Computed values

trigonal RbSb(PO4)2 (space group P-3)
functional: DFT-r2SCAN
field gradient Vzz (Rb): 5.51 ×10²¹ V/m²
field gradient's asymmetry (Rb): 0.00
quadrupole coupling size (Rb): 17.8 MHz
highest NQR line (Rb): 8.89 MHz
field gradient Vzz (Sb): -0.83 ×10²¹ V/m²
field gradient's asymmetry (Sb): 0.00

trigonal HfSnS2Te2 (space group P3m1), V_S× (site 1 of 4), vs. pure elements, 36 atoms/cell
functional: optB88-vdW
remark: doubtful: it includes the strain energy of another functional's geometry
defect formation energy: 4.05 eV

NbPd6Au (space group P4/mmm), (101) surface, ending in 2 Pd over NbPd and, on the other side, ending in PdAu over 2 Pd
functional: DFT-r2SCAN
mean surface energy: 1.94 J/m²
mean tensile surface stress averaged over directions: 1.9 N/m

orthorhombic intermetallic SrPdIn2 (space group Cmcm)
functional: DFT-r2SCAN
plasma energy (a): 4.2 eV
plasma energy (b): 3.8 eV
plasma energy (c): 5.0 eV

tetragonal intermetallic FeRuIr2 (space group I4/mmm)
functional: DFT-r2SCAN
resistivity times mean free path along worst axis: 13.4 ×10⁻¹⁶ Ω m²

tetragonal barium niobium vanadium oxide (Ba2NbVO6) (space group I4/mmm)
functional: DFT-HSE06
theoretical band gap: 1.73 eV

AgBi6O4(PO4)4 (space group P-1)
functional: DFT-r2SCAN
energy of formation: -1.85 eV per atom

orthorhombic barium europium cobalt oxide (BaEu2CoO5) (space group Immm)
functional: r2SCAN+U
log moment slope with log volume: 0.08
hydrostatic bulk modulus: 130 GPa

Ag2CdGeTe3Se (space group Cm)
functional: r2SCAN + spin-orbit coupling
remark: The undoped crystal's own electrons and holes change the coefficient by 10 μV/K or more up to 10¹⁸ per cm³ at 300 K, up to 10¹⁹ at 600 K and up to 10²⁰ at 900 K, and the second set's often at heavier doping and lower temperature too. Those values, of which some even have their sign reversed, hang on the gap, and on giving electrons and holes the same relaxation time. r2SCAN usually makes a gap too narrow. HSE06 gives these bands a gap of 0.50 eV
undoped conductivity over relaxation time (best conducting, 300 K): 0.063 ×10¹⁸ per Ω m s
undoped conductivity over relaxation time (best conducting, 600 K): 0.64 ×10¹⁸ per Ω m s
undoped conductivity over relaxation time (best conducting, 900 K): 2.1 ×10¹⁸ per Ω m s
undoped conductivity over relaxation time (second, 300 K): 0.037 ×10¹⁸ per Ω m s
undoped conductivity over relaxation time (second, 600 K): 0.44 ×10¹⁸ per Ω m s
undoped conductivity over relaxation time (second, 900 K): 1.4 ×10¹⁸ per Ω m s

Zr4AuCu (space group I422)
functional: DFT-r2SCAN
theoretical band gap: 0.00 eV

trigonal lithium barium strontium phosphide (Li4Ba3SrP4) (space group P-3m1)
functional: DFT-HSE06
theoretical least direct gap: 1.74 eV
theoretical band gap with spin-orbit coupling: 1.65 eV
density: 3.68 g/cm³
energy above competing phases: 1 meV/atom

Fm-3m K2PtCl6(111) on I41/amd BaCu2O2(100)
functional: r2SCAN+rVV10
work of separation: 0.586 J/m²
shortest distance across: 2.20 Å
interface dipole: 1.45 eV

rutile GeO2, V_O
functional: r2SCAN with HSE06 band edges
remark: further charges may be stable
transition level above valence band (+2/0): 2.47 eV
transition level below conduction band (+2/0): 1.26 eV

tetragonal intermetallic ScZrRuAg (space group P4mm)
functional: DFT-PBEsol
elastic constant C13: 106.4 GPa
elastic constant C33: 129.9 GPa
elastic constant C44: 48.33 GPa
Poisson's ratio (Hill average): 0.354
longitudinal speed of sound in a polycrystal: 4.694 km/s
transverse speed of sound in a polycrystal: 2.230 km/s

La7Ge3 (space group P63mc)
functional: DFT-r2SCAN
electrons per atom (filled shells, La 5d): 2.1
band centre from the Fermi level (filled shells, La 5d): -1.44 eV
electrons per atom (filled shells, La 4f): 0.1
band centre from the Fermi level (filled shells, La 4f): -1.14 eV
electrons per atom (filled shells, Ge 4s): 1.4
band centre from the Fermi level (filled shells, Ge 4s): -7.91 eV

tetragonal silver tantalum vanadium sulfide (Ag6TaVS8) (space group P-4m2), mobile electrons
functional: HSE06 + spin-orbit coupling
Seebeck coefficient at 900 K (doping 1e+18 per cm³): -771 μV/K
Seebeck coefficient at 900 K (doping 1e+19 per cm³): -572 μV/K
Seebeck coefficient at 900 K (doping 1e+20 per cm³): -373 μV/K
Seebeck coefficient at 900 K (doping 1e+21 per cm³): -169 μV/K

monoclinic intermetallic Sc2PtGa (space group P2_1/m)
functional: DFT-r2SCAN
unscreened plasma energy of free electrons: 3.19 eV
least unscreened plasma energy over polarisations: 2.18 eV
lowest plasmon: 13.19 eV
plasmonic quality −ε1/ε2 at 633 nm: 0.25
sunlight absorbed by an opaque piece: 45 %
daylight through a 10 nm film: 32 %

CsAgTeS3 (space group P21/c)
functional: r2SCAN+rVV10 shifted to the HSE06 gap
onset of direct absorption at 1 per μm: 2.99 eV
theoretical onset above band gap: 0.20 eV
onset of direct absorption at 10 per μm: 3.28 eV
direct absorption at 589 nm: 0.00 per μm
efficiency of an ideal solar cell 0.5 μm thick by direct absorption: 4.7 %

Fe3OsO7 (space group P-1)
functional: r2SCAN+U
largest atomic moment: 3.87 μB
magnetisation: 0.20 T

tetragonal intermetallic Zr2MoAu (space group P4/mmm)
functional: vdW-DF-cx
volume: 18.7 Å³ per atom

Au2Zn (space group Cmcm)
functional: DFT-r2SCAN
permittivity at 633 nm (ε1): -16
permittivity at 633 nm (ε2): 8.6

monoclinic Rb2CO3 (space group P2_1/c)
functional: DFT-r2SCAN
mean on site force constant (Rb): 42 N/m
mean on site force constant (C): 853 N/m
mean on site force constant (O): 351 N/m

rhombohedral rubidium gadolinium selenide (RbGdSe2) (space group R-3m)
functional: r2SCAN+rVV10 shifted to the HSE06 gap
onset of direct absorption at 1 per μm: 3.10 eV
theoretical onset above band gap: 0.36 eV
onset of direct absorption at 10 per μm: 3.44 eV
direct absorption at 589 nm: 0.00 per μm
efficiency of an ideal solar cell 0.5 μm thick by direct absorption: 3.9 %

monoclinic silver cadmium gallium telluride (AgCdGaTe3) (space group Cm)
functional: r2SCAN + spin-orbit coupling
remark: The undoped crystal's own electrons and holes change the coefficient by 10 μV/K or more up to 10¹⁹ per cm³ at 600 K and up to 10¹⁹ at 900 K, and the second set's often at heavier doping and lower temperature too. Those values, of which some even have their sign reversed, hang on the gap, and on giving electrons and holes the same relaxation time. r2SCAN usually makes a gap too narrow. HSE06 gives these bands a gap of 0.61 eV
undoped Seebeck coefficient with scattering by density of states (300 K): -388 μV/K
undoped Seebeck coefficient with scattering by density of states (600 K): -196 μV/K
undoped Seebeck coefficient with scattering by density of states (900 K): -134 μV/K

Li2MgSnS4 (space group I-4)
functional: DFT-r2SCAN
electron density of states mass: 0.48 m_e
effective density of conduction states at 300 K: 8.4e+18 per cm³
distance to the next conduction band: 0.97 eV
hole mass: 1.5 m_e
hole density of states mass: 2.6 m_e
effective density of valence states at 300 K: 1.1e+20 per cm³

orthorhombic intermetallic PdAu5Zn6 (space group Cmmm)
functional: DFT-r2SCAN
states at Fermi level with spin-orbit coupling: 0.25 per eV per atom

Ti2ZnSb3 (space group P-4m2)
functional: DFT-r2SCAN
volume: 20.2 Å³ per atom

monoclinic magnesium cobalt manganese oxide (MgCoMnO4) (space group P2/m)
functional: r2SCAN+U and HSE06
highest polar longitudinal frequency: 704 cm-1

Ba2AuO3 (space group C2/m)
functional: r2SCAN with independent particles and HSE06's gap, at 589 nm
birefringence at 589 nm, if that lies below the direct gap: 0.754
refractive index at 589 nm, if that lies below the direct gap: 2.49

SrCuMg30O32 (space group P4/mmm)
functional: DFT-r2SCAN
bulk modulus: 162 GPa

Cs2TlAgBr4 (space group Cmcm)
functional: r2SCAN+rVV10
band centre from the valence band top (filled shells, Ag 4d): -2.50 eV
electrons per atom (filled shells, Br 4p): 5.6
band centre from the valence band top (filled shells, Br 4p): -1.26 eV

cubic intermetallic CaZn (space group Pm-3m)
functional: DFT-PBEsol
remark: without LO-TO splitting
top optical phonon: 166 cm⁻¹